Computed values

At the DFT (r2SCAN) level, Ti₄BCS₂ (P3̄m1) shows a cell volume V of 102.9 Å³ and a number of atoms in the cell of 8.
At the r2SCAN+rVV10 level, ThYTe₄Cl (I4mm) shows a unit cell volume (Z = 2) of 411.7 Å³.
According to r2SCAN+D3(BJ), ZrHfS₂Se₂ (Cm) has a cell volume V (12 atoms) of 286.3 Å³.
According to DFT (PBEsol), NbW (Cmme) has a volume of the conventional unit cell of 131.9 Å³ and a number of formula units Z of 4.